Simulation summary

According to r2SCAN+rVV10, a CaF2 (111)/CdBr2 (0001) [4H polytype] junction has a W_sep of 0.272 J/m², a minimum interfacial distance of 3.29 Å and a dipole potential step across the interface of 0.300 eV. According to r2SCAN+rVV10, a Gd3NbO7 (010)/KPrO2 (10-14) junction has a W_sep of 1.12 J/m², a minimum interfacial distance of 2.23 Å and a dipole potential step across the interface of 1.89 eV. At the r2SCAN+rVV10 level, an AlInAs2 (100) [zincblende (110)]/Ba3V2O8 (0001) junction shows a W_sep of 0.239 J/m², a minimum interfacial distance of 3.45 Å and a dipole potential step across the interface of 0.508 eV. At the r2SCAN+rVV10 level, a Cd (0001)/PrOI (001) junction (remark: this method failed a lab check: work of separation) shows a W_sep of 0.27 J/m². According to r2SCAN+rVV10, a Sb2S3 (100)/BaCu2O2 (001) junction has a W_sep of 0.688 J/m², a minimum interfacial distance of 2.03 Å and a dipole potential step across the interface of 1.62 eV. According to r2SCAN+rVV10, a CaS (100)/ScF3 (100) junction has a W_sep of 0.868 J/m², a minimum interfacial distance of 2.22 Å and a dipole potential step across the interface of -2.08 eV. According to r2SCAN+rVV10, an InN (10-10)/BaSiO3 (001) junction has a W_sep of 1.51 J/m², a minimum interfacial distance of 2.16 Å and a dipole potential step across the interface of 1.68 eV. At the r2SCAN+rVV10 level, Pm-3m LaAlO3(110) on Fd-3m Si(110) shows a W_sep of 2.11 J/m², a minimum interfacial distance of 1.75 Å and a dipole potential step across the interface of -2.55 eV. According to r2SCAN+rVV10, an Ar (110)/CaSnF6 (11-20) junction, coincidence cell 2 has a W_sep of 0.138 J/m², a minimum interfacial distance of 3.02 Å and a dipole potential step across the interface of -0.149 eV. According to r2SCAN+rVV10, Fm-3m ScS(100) on Pm-3m RuAl(100) has a W_sep of 3.42 J/m², a minimum interfacial distance of 2.29 Å and a work function difference (ScS minus RuAl) of -1.88 eV. At the r2SCAN+rVV10 level, a CuInS2 (101)/FeAs2 (001) junction shows a W_sep of 1.41 J/m², a minimum interfacial distance of 2.20 Å and a dipole potential step across the interface of 0.527 eV. According to r2SCAN+rVV10, Pnma LaBO3(100) on P63/mmc WSe2(0001), fit 2 has a W_sep of 0.362 J/m², a minimum interfacial distance of 2.86 Å and a dipole potential step across the interface of 0.0417 eV.